Simulation summary

[r²SCAN] Y3Mg2Pd3 in P63/mcm, #193: real relative permittivity (n² − k²) at 633 nm = -7.8, imaginary permittivity ε″ at 633 nm = 16
[r²SCAN] Y3Pt3Al in Cmcm, #63: real relative permittivity (n² − k²) at 633 nm = -5.9, imaginary permittivity ε″ at 633 nm = 15
[r2SCAN+rVV10] Sr3Rh2Sb3 in Cmcm, #63: real relative permittivity (n² − k²) at 633 nm = 0.13, imaginary permittivity ε″ at 633 nm = 9.0
[r²SCAN] ordered Mg0.8Zn0.2Rh in P4/mmm, #123: real relative permittivity (n² − k²) at 633 nm = -4.4, imaginary permittivity ε″ at 633 nm = 9.7